First-principles data

crystal, symmetry, system, theory, remark, result
Sc2HfIr9, P4/mmm, -, DFT (r2SCAN), -, E_form -0.7 eV per atom
UTl2O6, P321, (01-11) surface, DFT (r2SCAN), -, specific surface energy 0.7 J/m^2
monoclinic ZrO2, P21/c, Cl on O's site next to Sc on Zr's site, hybrid DFT (HSE06), the host may rearrange around Cl_O–Sc_Zr(+4); the host may rearrange around Cl_O(+3); the host may rearrange around Sc_Zr(+1), association energy (positive = bound) for (Cl_O–Sc_Zr)^{4+} from Cl_O^{3+} + Sc_Zr^{+} 1.02 eV
CsNaMg2Sb2, P-3m1, -, hybrid DFT (HSE06), without LO-TO splitting, highest Γ-point phonon frequency 254 1/cm